Simulation summary

compound; space group; functional; remark; result
Sc2AlN3; No. 119; DFT (PBE); -; "cell volume V 159.0 Å³; number of atoms in the cell 12; volume per atom 13.25 Å³"
MnN2O2; No. 164; rev-vdW-DF2; -; "cell volume V (5 atoms) 61.74 Å³; volume per atom 12.35 Å³"
SnGe2SiO8; No. 35; PET-OMat-S (machine-learned potential); -; "cell volume V 239.7 Å³; number of formula units Z 2"
MoCr2BiO8; No. 12; PBE+U; -; cell volume V (48 atoms) 610.6 Å³
β-OsP4; P-1; r2SCAN meta-GGA; -; "cell volume V 235.1 Å³; number of formula units Z 3"
B2 NaF; -; r2SCAN meta-GGA; -; "cell volume V 21.80 Å³; number of formula units Z 1"
In2GaAlSb4; Cm; DFT (PBE); -; cell volume V (16 atoms) 531.1 Å³
CoZnAs; No. 129; r2SCAN meta-GGA; -; "cell volume V 84.66 Å³; number of atoms in the cell 6"
PbGe3Se2Te2; Fmm2; HISS; -; "cell volume V 905.3 Å³; number of formula units Z 4; volume per atom 28.29 Å³"
CaCdSe2; R-3m; PET-OMat-S+D3(BJ) (machine-learned potential); -; cell volume V (hexagonal axes, Z = 3) 288.9 Å³
NaSrAs; No. 194; r2SCAN meta-GGA; -; "cell volume V (Z = 2) 160.9 Å³; volume per atom 26.82 Å³"
Zr2ZnH2; No. 139; r2SCAN meta-GGA; -; cell volume V (Z = 2) 128.9 Å³
CoAs2; P21/c; r2SCAN meta-GGA; -; "cell volume V 184.0 Å³; number of formula units Z 4"
V8Zn; No. 139; PET-OMat-S (machine-learned potential); -; "cell volume V (18 atoms) 244.9 Å³; volume per atom 13.61 Å³"
Eu5Re2O12; No. 12; r2SCAN meta-GGA; -; "cell volume V (Z = 2) 540.0 Å³; volume per atom 14.21 Å³"
Ti6PtGa; No. 200; PET-MAD-S 1.6 (machine-learned potential); -; cell volume V (Z = 1) 127.9 Å³
AlNb3O6; No. 189; r2SCAN meta-GGA; -; "cell volume V 112.7 Å³; number of formula units Z 1; volume per atom 11.27 Å³"
VMnAl2; P4/mmm; r2SCAN meta-GGA; doubtful; cell volume V (Z = 1) 55.82 Å³
ScSi2; I4/mmm; r2SCAN-L; -; "cell volume V 100.4 Å³; number of formula units Z 2"
Ni3PdSb3; No. 166; r2SCAN+rVV10; -; "cell volume V (hexagonal axes) 707.3 Å³; number of atoms in the cell 42"
Ca4Mg4Fe3H22; No. 215; r2SCAN meta-GGA; -; "cell volume V 292.1 Å³; number of formula units Z 1"
EuIn14SiTe8Se16; P1; r2SCAN+rVV10; -; "cell volume V (40 atoms) 1336 Å³; volume per atom 33.41 Å³"
NpPtSb; F-43m; r2SCAN meta-GGA; -; "cell volume V 299.4 Å³; number of formula units Z 4; volume per atom 24.95 Å³"
RbKLiSb; P-6m2; SevenNet-l3i5 (machine-learned potential); -; cell volume V (8 atoms) 291.3 Å³